r2SCAN+rVV10 gives P6/mmm ZrB2(10-11) on P-4m2 AlInP2(112) [zincblende (110)] (remark: this method failed a lab check: work of separation) a work of separation of 1.95 J/m².
r2SCAN+rVV10 gives Fm-3m Cs2PtCl6(110) on F-43m InAs(110) a work of separation of 0.22 J/m², a shortest distance across of 2.67 Å and an interface dipole of 0.59 eV.
r2SCAN+rVV10 predicts that Zr₂Ni (211) grown on tantalum disilicide (101̄0) has a work of separation of 4.45 J/m², a shortest distance across of 2.16 Å and a contact potential of 0.24 eV.
r2SCAN+rVV10 predicts that indium monoselenide (0001) (P6̄m2) grown on cubic strontium zirconate (100) has a work of separation of 0.38 J/m², a shortest distance across of 3.03 Å and an interface dipole of -0.01 eV.
r2SCAN+rVV10 gives SrMg₂Bi₂ (0001) grown on cesium hexachlorostannate (111) a work of separation of 0.690 J/m², a shortest distance across of 2.33 Å and an interface dipole of -0.00740 eV.
r2SCAN+rVV10 predicts that Fm-3m Pd(110) on C2/m In2Ge2O7(110) (remark: this method failed a lab check: work of separation) has a work of separation of 1.59 J/m².
r2SCAN+rVV10 predicts that calcium (111) on a Ti-terminated aluminium diboride-type titanium diboride (0001) substrate has a work of separation of 2.25 J/m², a work of adhesion (at most twice the metal's surface energy) of 1.12 J/m², a contact angle of 0 degrees and a spacing of 2.85 Å.
r2SCAN+rVV10 predicts that P6/mmm ScB2(10-11) on Pmmn Ag3Sn(001) has a work of separation of 1.89 J/m², a shortest distance across of 2.30 Å and a contact potential of -0.54 eV.
r2SCAN+rVV10 gives iridium (111) grown on magnesium bismuthate (101) (remark: this method failed a lab check: work of separation) a work of separation of 3.12 J/m².
r2SCAN+rVV10 gives cadmium diphosphide (100) grown on barium hexafluorostannate (101̄0) a work of separation of 0.324 J/m², a shortest distance across of 2.56 Å and an interface dipole of 0.175 eV.
r2SCAN+rVV10 predicts that Cr(110) on Sr-ended SrHfO3(101) (orthorhombic perovskite structure) (remark: this method failed a lab check: a work of adhesion's change between two substrates) has a work of separation of 1.75 J/m², a work of adhesion (at most twice the metal's surface energy) of 1.75 J/m² and a contact angle of 116 degrees.
r2SCAN+rVV10 gives silver (110) grown on La₄O₄Se₃ (110) (remark: this method failed a lab check: work of separation) a work of separation of 1.20 J/m².
r2SCAN+rVV10 predicts that magnesium selenide (100) grown on sodium hydride (100) has a work of separation of 0.329 J/m², a shortest distance across of 1.96 Å and an interface dipole of 0.978 eV.
r2SCAN+rVV10 gives lead iodide (0001) [4H polytype] grown on antimony trisulfide (100) a work of separation of 0.179 J/m², a shortest distance across of 3.74 Å and an interface dipole of -0.0716 eV.
r2SCAN+rVV10 predicts that Cr₃C (011) grown on rhombohedral lanthanum aluminate (112̄0) (remark: this method failed a lab check: work of separation) has a work of separation of 2.17 J/m².
r2SCAN+rVV10 predicts that xenon (100) grown on InGaAs₂ (100) [zincblende (110)] has a work of separation of 0.131 J/m², a shortest distance across of 3.95 Å and an interface dipole of -0.179 eV.